Computed values

RbNaInCl3 [P21/m]
functional: r2SCAN+rVV10 shifted to the HSE06 gap
absorption threshold for vertical transitions at α = 1 μm⁻¹: 4.27 eV
calculated onset energy in excess of the band gap E_g: 0.21 eV
absorption threshold for vertical transitions at α = 10 μm⁻¹: 4.41 eV
direct absorption coefficient at 589 nm: 0.00 per μm
photovoltaic efficiency limit of a 0.5 μm film from direct optical transitions: 0.0 %

BaAu4Zn2 [I4/mmm]
functional: r2SCAN
V_zz at the Ba nucleus: -3.57 ×10²¹ V/m²
(V_xx − V_yy)/V_zz at the Ba site: 0.00
Ba quadrupolar coupling constant C_Q (absolute value): 20.4 MHz
highest nuclear quadrupole resonance frequency of barium: 10.2 MHz
V_zz at the Zn nucleus: -0.36 ×10²¹ V/m²
(V_xx − V_yy)/V_zz at the Zn site: 0.00